Computed values

In2CuNiCo2Ti2 (P-4m2), double counting: fixed, bands: r2scan, kelvin: 600
functional: r²SCAN+DMFT at 600 K with a fixed double counting
magnetic ions' share of the states at the poorer edge of the gap by DMFT, taken as 0 if there is no gap or a wide band sets it: 0.00 %
electronic heat capacity coefficient by DMFT: 32.8 mJ/(mol K²)

IrMoSr (P4/nmm)
functional: PBEsol+DMFT
electronic heat capacity coefficient γ: 7.344 mJ/(mol K²)

Pd2Y5As (I4/mcm)
functional: r2SCAN
energy above hull: 76 meV/atom
cohesive energy: 4.81 eV/atom
states at Fermi level: 0.53 per eV per atom
unenhanced Sommerfeld coefficient: 9.92 mJ/(mol K²)
density: 6.19 g/cm³

BiSr2Te (Cmcm)
functional: r²SCAN+rVV10
energy above hull: 102 meV/atom
cohesive energy: 3.66 eV/atom
states at Fermi level: 0.47 per eV per atom
unenhanced Sommerfeld coefficient: 4.40 mJ/(mol K²)
density: 5.78 g/cm³
formation energy with spin-orbit coupling: -1.447 eV/atom

Bi2Cs3 (C2/c)
functional: r²SCAN+rVV10
vibrational entropy (50 K): 103.0 J/(mol K)
vibrational entropy (100 K): 180.5 J/(mol K)
vibrational entropy (200 K): 264.5 J/(mol K)
vibrational entropy (298 K): 314.0 J/(mol K)
vibrational entropy (600 K): 401.0 J/(mol K)
vibrational entropy (1000 K): 464.5 J/(mol K)

Cu4Ca3Si4 (Immm)
functional: r2SCAN
energy above hull: 74 meV/atom
cohesive energy: 4.05 eV/atom
states at Fermi level: 0.45 per eV per atom
unenhanced Sommerfeld coefficient: 11.7 mJ/(mol K²)
density: 4.27 g/cm³

ZnRu3V2 (P4/mmm)
functional: PBEsol+DMFT
electronic heat capacity coefficient γ: 12.408 mJ/(mol K²)

Sc6Se2S (P21/c)
functional: r2SCAN
energy above hull: 64 meV/atom
cohesive energy: 4.82 eV/atom
states at Fermi level: 0.69 per eV per atom
unenhanced Sommerfeld coefficient: 14.58 mJ/(mol K²)
density: 4.06 g/cm³